DFT results

r²SCAN+rVV10 gives K2CoIO6 (space group I4/mmm, No. 139) an E_f of -1.11 eV per atom.

DFT (r2SCAN) predicts that BeZrN2 (space group I-42d) has a density of 5.28 g/cc, an E_compound − E_competing phases of 361 meV per atom and a cohesive energy of the solid of 5.97 eV per atom.

DFT (PBEsol) predicts that AuPbBi (space group F-43m, No. 216) has an ω_log of 5.9 meV, a London penetration depth λ_L in the clean limit of 41 nm, a clean-limit coherence length of 2611 nm and a λ_ep⟨(ħω)²⟩ of 26 meV².

hybrid DFT (HSE06) predicts that Cs2GeSbAs (space group C2/m) has a calculated smallest direct gap of 1.46 eV.